First-principles data

compound & space group & case & theory & theoretical energy gap [eV] \\
\hline
Ge & P222 & - & r²SCAN+rVV10 & 0.0 \\
ThAsS & P4/nmm & - & DFT (r2SCAN) & 0.0 \\
NiFrAsO$_{4}$ & No. 148 & - & hybrid DFT (HSE06) & 4.4 \\
Rb2AgBiBr6 & Fm-3m & +2% uniaxial strain along [111], other dimensions held & HSE06@PBE & 2.2 \\